Computed values

- ScGeBO₅ (C2/c, No. 15): r2SCAN magnetic moment 0.00 μB per formula unit
- cubic TiS2 (Fd-3m): r2SCAN+D4 magnetic moment 0.00 μB per formula unit